Calculated properties

RbTi2Br9 (P2/c), Ga_Ti center / r2SCAN+rVV10 with HSE06 band edges / (0/1-) acceptor level above the valence band: 0.99 eV / (0/1-) acceptor level below the conduction band: 1.70 eV
BiInSeS2 (P2_1/m), neutral V_In center, In-rich regime / DFT-r2SCAN / formation energy E_f: 3.81 eV
OsOF3 (P2_12_12_1) / DFT-r2SCAN / energy above hull (E_hull): 0.0 meV atom⁻¹ / cohesive energy E_c: 4.47 eV atom⁻¹ / density: 7.20 g/cm^3 / formation energy with SOC: -1.760 eV atom⁻¹
Ir4SeO7 (P1), distant dopant pair / DFT-r2SCAN / N(E) within ~0.4 eV of E_F: 0.503 states/eV per atom / E(pair) − E(isolated defects): -0.844 eV
RbNa3Cu2As2 (Pm) / r2SCAN shifted to the HSE06 gap / calculated onset–gap separation (E_onset − E_gap): 0.37 eV / E_onset (direct absorption, α = 10/μm): 1.89 eV / η_max of an ideal 0.5 μm thick solar cell (direct transitions only): 21.9 %
TaRu2P (Pnma) / DFT-r2SCAN / mean Bader basin volume V_Bader of Ta: 13.0 Å^3 / mean Bader basin volume V_Bader of Ru: 14.9 Å^3 / mean Bader basin volume V_Bader of P: 13.3 Å^3
LuInBr6 (C2) / r2SCAN+rVV10 / mean Bader basin volume V_Bader of Lu: 14.0 Å^3 / mean Bader basin volume V_Bader of In: 15.1 Å^3 / mean Bader basin volume V_Bader of Br: 37.3 Å^3
RbFeCl3 (Pm-3m), uniaxial [001] strain of +0.75% / DFT-PBEsol / magnetization M: 0.00 μ_B/atom
WZ indium(III) arsenide, V_As center / r2SCAN+rVV10 with HSE06 band edges / (1+/0) donor level above the valence band: 0.46 eV / (1+/0) donor level below the conduction band: 0.00 eV
Mg2HgCdSe4 (I-42m), temp. 300 K / r2SCAN+rVV10 / a-axis phonon thermal conductivity κ_ph: 2.2 W/mK / lattice thermal conductivity κ_l in the b direction: 2.2 W/mK / lattice thermal conductivity along [001]: 1.3 W/mK
TaNb2Ga2 (P4/mbm) / DFT-r2SCAN / electronic density of states N(E_F) with SO coupling: 0.36 per eV per atom
C4H6CuN8 (P21/c) / r2SCAN+rVV10 / elastic constant C11: 17.2 GPa / elastic constant C12: 9.4 GPa / elastic constant C13: 6.5 GPa / elastic constant C22: 84.2 GPa / elastic constant C23: 19.3 GPa / elastic constant C33: 28.8 GPa
C28H8F10S4 (P-1) / r2SCAN+rVV10 / elastic constant C45: 3.3 GPa / elastic constant C46: -1.3 GPa / elastic constant C56: 2.2 GPa
BaYAuTeSe2 (Cmcm), electrons / HSE06 + spin-orbit coupling / maximum power factor divided by relaxation time at 300 K: 6.7 ×10¹⁰ W/(m K² s) / maximum power factor divided by relaxation time at 600 K: 17 ×10¹⁰ W/(m K² s) / maximum power factor divided by relaxation time at 900 K: 28 ×10¹⁰ W/(m K² s)
(001)-oriented ordered Bi2Te0.5S2.5 surface (P2/m) / r2SCAN+rVV10 / surface ionization potential: 6.43 eV
CsSrCrF6 (Imma) / r2SCAN+U / conduction-band effective mass: 2.40 m₀